Simulation summary

Compound & Space group & Method & Result \\
\hline
lanthanum europium zirconium oxide LaEuZr$_2$O$_7$ & Imma & r²SCAN & electron mass (along b) 12 m_e; electron mass (along a) 46 m_e \\
KNaSi2O5 & P21/c & r²SCAN & electron mass (normal to the bc plane) 0.48 m_e; electron mass (along c) 0.48 m_e; electron mass (along b) 0.49 m_e \\
sodium thallium chloride Na$_3$TlCl$_4$ & Pmmm & r2SCAN+rVV10 & electron mass (along a) 0.51 m_e; electron mass (along c) 0.58 m_e; electron mass (along b) 0.95 m_e \\
C8H3NOS2 & P21/c & r2SCAN+rVV10 & electron mass (at 20° from a) 4.3 m_e; electron mass (at 20° from the normal to the ab plane) 5.4 m_e; electron mass (along b) 7.0 m_e \\
rubidium thallium bromide Rb$_3$Tl$_2$Br$_5$ & C2/m & r2SCAN+rVV10 & electron mass (along b) 0.39 m_e; electron mass (at 4° from a) 1.9 m_e; electron mass (at 4° from the normal to the ab plane) 9.8 m_e \\
CrCm$_2$O$_6$ & C2/c & r²SCAN & electron mass (along b) 2.7 m_e; electron mass (along c) 6.2 m_e \\
lithium palladium rhodium fluoride Li$_2$PdRhF$_8$ & Cmmm & r²SCAN & electron mass (along a) 0.77 m_e; electron mass (along c) 2.9 m_e; electron mass (along b) 36 m_e \\
GeAt2 & P-3m1 & r2SCAN+rVV10 & electron mass (in the ab plane) 0.15 m_e; electron mass (along c) 0.53 m_e \\
Hg2As3Br & C2/c & r2SCAN+rVV10 & electron mass (at 4° from [101]) 0.27 m_e; electron mass (along b) 0.37 m_e; electron mass (at 5° from [10−1]) 0.57 m_e \\
BLiN$_2$Na$_2$ & C2/m & r²SCAN & electron mass (along b) 0.42 m_e; electron mass (at 12° from c) 0.58 m_e; electron mass (at 12° from the normal to the bc plane) 0.60 m_e \\
barium calcium fluoride BaCa$_2$F$_8$ & C2/m & r²SCAN & electron mass (at 5° from the normal to the ab plane) 17 m_e \\
NiO$_{10}$P$_2$Ti$_2$ & P2$_1$/c & r2SCAN+U & electron mass (along b) 4.8 m_e; electron mass (at 24° from the normal to the bc plane) 6.9 m_e; electron mass (at 24° from c) 19 m_e \\
CsYGeI6 & P312 & r2SCAN+rVV10 & electron mass (in the ab plane) 3.4 m_e; electron mass (along c) 11 m_e \\
TlHF3 & C2/c & r²SCAN & electron mass (at 2° from c) 1.1 m_e; electron mass (at 2° from the normal to the bc plane) 2.2 m_e; electron mass (along b) 9.4 m_e \\
cesium lead tantalum oxide Cs$_2$PbTa$_2$O$_7$ & Imm2 & r²SCAN & electron mass (along c) 0.44 m_e; electron mass (along a) 0.81 m_e \\
lanthanum magnesium tantalum nitride LaMg$_2$TaN$_4$ & Pmn2$_1$ & r²SCAN & electron mass (along a) 0.43 m_e; electron mass (along b) 0.67 m_e; electron mass (along c) 0.70 m_e \\
Rb2PtBr4 & I4/mmm & r2SCAN+rVV10 & electron mass (in the ab plane) 0.56 m_e \\
MnSnF4 & C2 & r2SCAN+U+rVV10 & electron mass (along b) 0.77 m_e; electron mass (at 2° from c) 1.1 m_e; electron mass (at 2° from the normal to the bc plane) 4.8 m_e \\
rubidium thallium magnesium bromide RbTlMgBr$_6$ & P312 & r2SCAN+rVV10 & electron mass (in the ab plane) 0.79 m_e; electron mass (along c) 0.99 m_e \\
Cl$_4$F$_2$OsTl$_2$ & C2/m & r2SCAN+rVV10 & electron mass (at 23° from [101]) 9.6 m_e; electron mass (along b) 10 m_e; electron mass (at 14° from [10−1]) 49 m_e \\
As$_2$LaO$_2$YZn$_2$ & P4mm & r²SCAN & electron mass (in the ab plane) 0.20 m_e; electron mass (along c) 1.4 m_e \\
radium magnesium arsenide Ra$_2$MgAs$_2$ & Ibam & r2SCAN+rVV10 & electron mass (along c) 0.23 m_e; electron mass (along b) 0.58 m_e; electron mass (along a) 0.74 m_e \\
Cl$_6$Hg$_3$Se$_2$U & C2/m & r2SCAN+rVV10 & electron mass (at 2° from the normal to the bc plane) 0.61 m_e; electron mass (at 2° from c) 1.3 m_e; electron mass (along b) 1.7 m_e \\
cesium lead zinc telluride Cs$_2$PbZn$_2$Te$_4$ & C2/m & r2SCAN+rVV10 & electron mass (along a) 0.22 m_e; electron mass (along b) 0.25 m_e; electron mass (normal to the ab plane) 16 m_e \\